{"compound": "Mg2Sn3O8", "space_group": "P4332", "method": "hybrid DFT (HSE06)", "volume of the unit cell [Å³]": 658.8, "number of formula units Z": 4}